Task: estimate the r2SCAN+U result for cubic MnMg6O8 (Fm-3m, cubic).
Answer: maximum local magnetic moment 2.65 Bohr magnetons, μ_0M_s 0.00 T and energy change from FM to the most stable non-FM ordering -2 meV per magnetic atom

Q: What does HSE06 give for orthorhombic B4PAsSb2 (Pmm2, orthorhombic) (at p = 6 GPa)?
A: The a is 3.437 Å, the lattice constant b is 3.440 Å, the lattice parameter c is 9.785 Å, the ρ is 5.637 g/cm³, the average nearest-neighbor distance ⟨dNN⟩ is 2.085 Å and the smallest first-neighbour distance of phosphorus is 2.008 Å.